{"compound": "Ge3As2Te6", "space_group": "R-3m, No. 166", "method": "r2SCAN+rVV10", "cell volume (hexagonal axes, Z = 3) [Å³]": 893.6}
{"compound": "LuOI", "space_group": "P4/nmm, No. 129", "method": "vdW-DF3-opt2", "cell volume [Å³]": 135.2, "number of atoms in the cell": 6, "volume per atom [Å³]": 22.54}